{"formula": "Br2V", "sg": "P-3m1", "xc": "HSE06+D3", "conventional cell volume (Z = 1) [Å³]": 72.69, "volume per atom [Å³]": 24.23}
{"formula": "Ir2ZnAl", "sg": "I4/mmm", "xc": "BLYP", "conventional cell volume (8 atoms) [Å³]": 115.4, "volume per atom [Å³]": 14.43}
{"formula": "Mo2S3Se", "sg": "Cm", "xc": "PBE+D3(BJ)", "conventional cell volume (24 atoms) [Å³]": 428.8}
{"formula": "VTaB2", "sg": "P-6m2", "xc": "DFT-PBE", "conventional cell volume (4 atoms) [Å³]": 53.91, "volume per atom [Å³]": 13.48}
{"formula": "BiCdClO2", "sg": "P2_1/m", "xc": "SevenNet-0+D3(BJ) (machine-learned potential)", "conventional cell volume [Å³]": 191.4, "number of formula units Z": 2}
{"formula": "BaCa8Sr", "sg": "P4/m", "xc": "PET-OMAD-S (machine-learned potential)", "conventional cell volume (10 atoms) [Å³]": 431.9}
{"formula": "Ag3AlCa2Ge4", "sg": "P-4m2", "xc": "DFT-r2SCAN", "conventional cell volume [Å³]": 203.0, "number of formula units Z": 1}
{"formula": "Ni3S2", "sg": "R32", "xc": "rev-vdW-DF2", "conventional cell volume (hexagonal axes, Z = 3) [Å³]": 198.6}
{"formula": "MnGaAl", "sg": "Amm2", "xc": "DFT-r2SCAN", "conventional cell volume (12 atoms) [Å³]": 195.2, "volume per atom [Å³]": 16.27}
{"formula": "BaB2SiS6", "sg": "P1", "xc": "DFT-PBEsol", "conventional cell volume [Å³]": 186.5, "number of formula units Z": 1}
{"formula": "NbRu3Al2", "sg": "P-3m1", "xc": "PET-OMat-S (machine-learned potential)", "conventional cell volume (Z = 1) [Å³]": 86.61, "volume per atom [Å³]": 14.44}
{"formula": "BiMoO3", "sg": "P21/c", "xc": "r2SCAN+rVV10", "conventional cell volume (Z = 16) [Å³]": 1160}